DFT results

PET-OMAD-S (machine-learned potential) predicts that ordered Ta0.5Nb0.5W in F-43m, No. 216 has a unit-cell volume (16 atoms) of 264.1 Å³.